Computed values

| compound | space group | system | functional | remark | result |
|---|---|---|---|---|---|
| monoclinic BaBi$_{2}$O$_{4}$ | C2/m | N at the O position, Wyckoff site 4i, x = 0.08, y = 0, z = 0.17 | r²SCAN+rVV10 with HSE06 band edges | - | FWHM at 300 K of the luminescence from electron capture by a centre of charge 0 0.49 eV |
| xenotime-type AsHoO$_{4}$ | - | native O interstitial | r²SCAN with HSE06 band edges | - | full width at half maximum of the emission band at 300 K for hole capture at charge -1 0.82 eV |
| hexagonal F$_{3}$MgRb | - | Ho at the Mg position, 2a (0, 0, 0) | r²SCAN with HSE06 band edges | - | full width at half maximum of the emission band at 300 K for hole capture at charge 0 0.70 eV |
| monoclinic Bi$_{2}$O$_{9}$Se$_{3}$ | P2$_{1}$/c | S at the O position, crystallographic site 4e, x/a = 0.06, y/b = 0.05, z/c = 0.43 | r²SCAN with HSE06 band edges | further charges may be stable | FWHM at 300 K of the luminescence from electron capture by a centre of charge +4 0.65 eV |
| orthorhombic Ba$_{2}$CaO$_{6}$Pd$_{3}$ | Fmmm | F at the O position, Wyckoff position 32p at (0.19, 0.12, 0.4) | r²SCAN with HSE06 band edges | further charges may be stable | FWHM at 300 K of the luminescence from electron capture by a centre of charge +1 0.58 eV |
| triclinic Mo$_{2}$N$_{7}$Sr$_{5}$ | P$\bar{1}$ | Si at the N position, Wyckoff site 2i, x = 0.03, y = 0.55, z = 0.82 | r²SCAN with HSE06 band edges | - | FWHM at 300 K of the luminescence from electron capture by a centre of charge 0 0.41 eV |
| scheelite-type KO$_{4}$Tc | I4$_{1}$/a | Ba at the K position | r²SCAN with HSE06 band edges | further charges may be stable; Its formation energy is below zero at every Fermi level, so either the crystal takes up this defect in bulk, or a competing phase that would limit it isn't listed | full width at half maximum of the emission band at 300 K for hole capture at charge 0 0.65 eV |
| PrBO3 | Pnma | B vacancy | r²SCAN with HSE06 band edges | - | FWHM at 300 K of the luminescence from electron capture by a centre of charge -2 0.69 eV |